First-principles data

| Formula | Symmetry | Method | Remark | Result |
|---|---|---|---|---|
| CN<sub>2</sub>Ti<sub>3</sub> | Immm, orthorhombic | PBEsol | - | unit cell volume 113.8 Å³; number of formula units Z 2 |
| Ca<sub>4</sub>Cu<sub>3</sub>Ga | Amm2, orthorhombic | PBEsol | - | cell volume 376.5 Å³; number of atoms in the cell 16 |
| CoCuO<sub>3</sub> | R-3, rhombohedral | r²SCAN | - | unit cell volume (hexagonal axes) 268.6 Å³; number of formula units Z 6; volume per atom 8.953 Å³ |
| Al<sub>4</sub>CuLa<sub>2</sub>Pt | Amm2, orthorhombic | LDA | - | unit cell volume 318.4 Å³; number of atoms in the cell 16 |
| Fe<sub>7</sub>Ge<sub>6</sub>Zr<sub>4</sub> | Im-3m, cubic | MACE-MPA-0 (machine-learned potential) | - | unit-cell volume 504.1 Å³; number of atoms in the cell 34 |
| Co2FeGeO6 | R3 | r²SCAN+U | - | cell volume V (hexagonal axes) 288.0 Å³; number of atoms in the cell 30 |
| ordered AlAs<sub>0.4</sub>Sb<sub>0.6</sub> | R3m, rhombohedral | LDA | - | volume of the conventional unit cell (hexagonal axes) 777.2 Å³; number of atoms in the cell 30; volume per atom 25.91 Å³ |
| FeS | Fm-3m | PET-OMat-S (machine-learned potential) | not the ground state | cell volume V (Z = 4) 115.9 Å³ |
| ordered MgSiPSb<sub>0.5</sub>As<sub>0.5</sub> | P1, triclinic | r²SCAN | - | cell volume 188.2 Å³; number of atoms in the cell 8 |
| Cu<sub>2</sub>P<sub>3</sub>Ti<sub>2</sub> | R-3m, rhombohedral | r²SCAN | - | cell volume V (hexagonal axes) 307.0 Å³; number of formula units Z 3; volume per atom 14.62 Å³ |
| ordered Zr<sub>0.5</sub>Ti<sub>0.5</sub>O<sub>2</sub> | Pmc2<sub>1</sub>, orthorhombic | PBEsol | - | unit cell volume (12 atoms) 221.0 Å³; volume per atom 18.42 Å³ |
| BiSc<sub>3</sub>Te<sub>2</sub> | R-3m, rhombohedral | r²SCAN | - | cell volume V (hexagonal axes, 18 atoms) 472.5 Å³; volume per atom 26.25 Å³ |